{"compound": "SrCaHf2O6", "space_group": "P4/mmm", "method": "GGA-PBE", "unit cell volume [Å³]": 139.9, "number of atoms in the cell": 10, "volume per atom [Å³]": 13.99}
{"compound": "SeS5", "space_group": "C2", "method": "PBE+D3(BJ)", "volume of the conventional unit cell (Z = 2) [Å³]": 286.5}
{"compound": "BaPdZn2", "space_group": "R3m", "method": "r²SCAN", "unit cell volume (hexagonal axes, Z = 3) [Å³]": 291.9}
{"compound": "GeSi8C", "space_group": "Cm", "method": "GAM", "volume of the conventional unit cell [Å³]": 360.3, "number of atoms in the cell": 20}
{"compound": "WAg", "space_group": "Cmme", "method": "GGA-PBEsol", "volume of the conventional unit cell (Z = 4) [Å³]": 130.2}
{"compound": "Pb2GeGa5", "space_group": "P3m1", "method": "PET-MAD-S 1.6 (machine-learned potential)", "unit cell volume (Z = 1) [Å³]": 199.3}
{"compound": "Cs2ThCl6", "space_group": "P-3m1", "method": "r2SCAN0", "unit cell volume [Å³]": 307.9, "number of atoms in the cell": 9, "volume per atom [Å³]": 34.21}
{"compound": "CoSc2ZrO6", "space_group": "Ibca", "method": "r2SCAN+U", "volume of the conventional unit cell (Z = 8) [Å³]": 953.6}
{"compound": "Li4CoPtO6", "space_group": "C2", "method": "r2SCAN+U", "unit cell volume [Å³]": 206.2, "number of formula units Z": 2}
{"compound": "Ru2Cu3PtAl6", "space_group": "P4/mmm", "method": "HSE06", "unit cell volume (Z = 1) [Å³]": 161.1}
{"compound": "PtBiSb", "space_group": "P213", "method": "r²SCAN", "unit cell volume (Z = 4) [Å³]": 292.6}
{"compound": "Mn5Fe3", "space_group": "I4/mmm", "method": "MACE-MPA-0 (machine-learned potential)", "conventional cell volume [Å³]": 172.5, "number of formula units Z": 2, "volume per atom [Å³]": 10.78}
{"compound": "Ag2CuPSe4", "space_group": "I-42m", "method": "r2SCAN+rVV10", "volume of the conventional unit cell (Z = 2) [Å³]": 367.8}
{"compound": "Mo2N", "space_group": "I41/amd", "method": "LAK", "volume of the conventional unit cell [Å³]": 147.6, "number of formula units Z": 4}
{"compound": "Zr4Ta4N11", "space_group": "C2/m", "method": "r²SCAN", "volume of the conventional unit cell [Å³]": 479.2, "number of atoms in the cell": 38}
{"compound": "Li8Fe3Pd9", "space_group": "P4/mmm", "method": "r²SCAN", "unit cell volume [Å³]": 258.2, "number of atoms in the cell": 20}
{"compound": "PtGaGe", "space_group": "F-43m", "method": "GGA-PBEsol", "unit cell volume (12 atoms) [Å³]": 211.1}
{"compound": "Mn3N", "space_group": "Cmcm", "method": "r²SCAN", "cell volume [Å³]": 191.8, "number of atoms in the cell": 16}
{"compound": "CaIr4Bi12", "space_group": "Im-3", "method": "r2SCAN+rVV10", "cell volume V [Å³]": 927.5, "number of formula units Z": 2}
{"compound": "SrBeSi", "space_group": "P63/mmc", "method": "r²SCAN", "unit cell volume [Å³]": 129.8, "number of formula units Z": 2}
{"compound": "NbNCl", "space_group": "Pmn21", "method": "SevenNet-0 (machine-learned potential)", "unit-cell volume (Z = 2) [Å³]": 137.0}
{"compound": "HfS2", "space_group": "P21/c", "method": "PET-MAD-S 1.6 (machine-learned potential)", "unit cell volume [Å³]": 243.9, "number of formula units Z": 4}
{"compound": "GeZrSnO6", "space_group": "Cm", "method": "rigid-ion Morse (force field)", "unit cell volume [Å³]": 217.1, "number of atoms in the cell": 18}
{"compound": "tetra-auricupride (AuCu)", "method": "GGA-PBEsol", "unit-cell volume (Z = 1) [Å³]": 28.34}